Calculated properties

CaFe4MnO8 (No. 216) by r2SCAN+U, by a search for non-collinear orders → net moment with spins free to turn 15.00 μB per formula unit